Computed values

Q: What does r2SCAN give for rhombohedral KNa$_{2}$Au$_{3}$P$_{2}$ (R$\bar{3}$m)?
A: The volume of the unit cell (hexagonal axes, Z = 3) is 562.5 Å³ and the volume per atom is 23.44 Å³.

Task: estimate the r2SCAN result for Zr5SnSb3 (P63/mcm).
Answer: volume of the unit cell 398.2 Å³, number of atoms in the cell 18 and volume per atom 22.12 Å³